formula; symmetry; theory; result; measured
TaWIr6; P-6m2; r²SCAN; "G-modulus 210 GPa; modulus of elasticity 528 GPa; negative ratio of transverse to axial strain 0.26; D_calc 21.6 g/cm³; bulk modulus −V(∂P/∂V) 366 GPa; Ranganathan–Ostoja-Starzewski anisotropy index 0.07"; -
Rb3In2As2; Immm; r2SCAN+rVV10; "G-modulus 10 GPa; modulus of elasticity 25 GPa"; -
B4BeC4Mg; Cm; r2SCAN+rVV10; "G-modulus 124 GPa; modulus of elasticity 298 GPa"; -
AuSn3Sr3; C2/m; r²SCAN; "G-modulus 27.2 GPa; modulus of elasticity 66.9 GPa; negative ratio of transverse to axial strain 0.23; D_calc 6.21 g/cm³; bulk modulus −V(∂P/∂V) 40.3 GPa; Ranganathan–Ostoja-Starzewski anisotropy index 0.22"; -
HfN2Ti2; Immm; r²SCAN; "G-modulus 141 GPa; modulus of elasticity 347 GPa; negative ratio of transverse to axial strain 0.23; D_calc 8.16 g/cm³; bulk modulus −V(∂P/∂V) 211 GPa; Ranganathan–Ostoja-Starzewski anisotropy index 0.20"; -
Co2GeSc2; Immm; r²SCAN; "G-modulus 54.9 GPa; modulus of elasticity 143 GPa; negative ratio of transverse to axial strain 0.30; D_calc 5.91 g/cm³; bulk modulus −V(∂P/∂V) 115 GPa; Ranganathan–Ostoja-Starzewski anisotropy index 0.69"; -
Al2S3; Cmc2_1; r2SCAN+rVV10; "G-modulus 25.7 GPa; modulus of elasticity 64.8 GPa; negative ratio of transverse to axial strain 0.26; D_calc 2.55 g/cm³; bulk modulus −V(∂P/∂V) 35.2 GPa; Ranganathan–Ostoja-Starzewski anisotropy index 4.5"; Al2S3 (wurtzite, P63mc): density = 2.55 g/cm³
B2O6ScY; C2; r²SCAN; "G-modulus 48 GPa; modulus of elasticity 129 GPa"; -